* FeIr9Rh2 in P4/mmm, Cu substituting for Rh, 1 in 8: r²SCAN cell parameter a 3.825 Å, c lattice constant 11.45 Å, mean dopant–neighbour distance over the 12 closest atoms 2.709 Å, ΔV/V (per-atom volumes) -0.222 %
* VS in Cmcm, on the lattice of VSe: LDA calculated band gap E<sub>g</sub> 0.36 eV
* Cu<sub>2</sub>Ga<sub>2</sub>SeS<sub>3</sub> in C2, No. 5: r²SCAN E<sub>f</sub> -0.67 eV per atom
* C10H4I2O3 in P-1: r2SCAN+rVV10 bulk modulus B 14 GPa
* Ca<sub>2</sub>TiRuO<sub>6</sub> in P2<sub>1</sub>/c, No. 14: r²SCAN plasma energy ħω_p 2.23 eV, root-mean-square Fermi velocity 2.85 ×10⁵ m/s, λ × ρ<sub>0</sub> 29.8 ×10⁻¹⁶ Ω m², ħω_p,min 2.09 eV, largest principal plasma frequency 2.31 eV, electrical resistivity times electron mean free path (ρ·λ) for transport along the best axis 27.4 ×10⁻¹⁶ Ω m²
* CsC<sub>10</sub> in Im-3, No. 204, calculated at 600 K: r²SCAN frequency at 50% cumulative lattice thermal conductivity for 100 nm grains 42 cm^-1, frequency at 90% cumulative lattice thermal conductivity for 100 nm grains 76 cm^-1
* Zr2O in I41/amd: r²SCAN volume 15.9 Å^3/atom
* Rb4MgBr6 in R-3c: r2SCAN+rVV10 volume 34.9 Å^3/atom